## InSi3C3N (No. 6)
mBJ results
CBM effective mass: 0.48 m0

## Ta6MoMn5 (Cmmm)
r2SCAN results
CIELAB lightness L*: 82
CIELAB a*: -1
b* coordinate in CIELAB colour space: -1
C*_ab: 1